monoclinic ZrO2 in P21/c, F on O's site next to Hf on Zr's site / PBE0 / transition level above valence band (+1/0): 5.50 eV
Ba2Hf3O8 in C2/m, no. 12, Nb_Hf center, 4h site at (0, 0.26, 0.5) / DD-RSH-CAM / transition level above valence band (+1/0): 4.58 eV / transition level below conduction band (+1/0): 2.68 eV / transition level above valence band (0/-1): 5.60 eV / transition level below conduction band (0/-1): 1.66 eV / transition level above valence band (-1/-2): 6.50 eV / transition level below conduction band (-1/-2): 0.77 eV
CaSc2O4 in Cmcm, no. 63, N_O center, position 4a, x/a = 0, y/b = 0, z/c = 0 / r2SCAN with HSE06 band edges (remark: further charges may be stable) / transition level above valence band (0/-1): 1.80 eV / transition level below conduction band (0/-1): 2.68 eV
m-HfO2, Lu_Hf-Li_i / r2SCAN (remark: some electrons of Lu_Hf–Li_i(-1) may be the host's own) / transition level above valence band (0/-1): 4.72 eV
CdBe2Se3 in Fdd2, no. 43, F_Se center, Wyckoff position 16b at (0.03, 0.42, 0.62) / r2SCAN with HSE06 band edges (remark: further charges may be stable) / transition level above valence band (+1/-1): 1.77 eV / transition level below conduction band (+1/-1): 1.58 eV
NaZnP in P4/nmm, Mg on Na's site / r2SCAN with HSE06 band edges / transition level above valence band (+1/0): 1.75 eV / transition level below conduction band (+1/0): 0.02 eV
InAsS3 in Pnma, orthorhombic, indium-site dysprosium / r2SCAN+rVV10 with HSE06 band edges (remark: 4f levels left out) / transition level above valence band (+2/0): 0.23 eV / transition level below conduction band (+2/0): 1.42 eV
BN in F-43m, no. 216, N_B center / HSE06 / transition level above valence band (+2/+1): 1.51 eV / transition level below conduction band (+2/+1): 4.29 eV / transition level above valence band (+1/0): 2.84 eV / transition level below conduction band (+1/0): 2.96 eV / transition level above valence band (0/-1): 4.84 eV / transition level below conduction band (0/-1): 0.96 eV
CaSi(BO3)2 in R-3, no. 148, P_Si center / r2SCAN with HSE06 band edges / transition level above valence band (+1/-1): 5.35 eV / transition level below conduction band (+1/-1): 2.50 eV
beta-Si3N4, Ti_Si-H_i / r2SCAN / transition level above valence band (+1/0): 2.39 eV / transition level above valence band (0/-1): 2.08 eV / transition level above valence band (-1/-2): 4.19 eV
zinc-blende BeSe, F_Se center / DD-RSH-CAM / transition level above valence band (+1/0): 3.18 eV / transition level below conduction band (+1/0): 0.78 eV / transition level above valence band (0/-1): 3.38 eV / transition level below conduction band (0/-1): 0.58 eV
Ba4Sn3O10 in I4/mmm, no. 139, K_Ba center, Wyckoff 4e, x = 0, y = 0, z = 0.3 / r2SCAN with HSE06 band edges / transition level above valence band (0/-1): 0.71 eV / transition level below conduction band (0/-1): 2.42 eV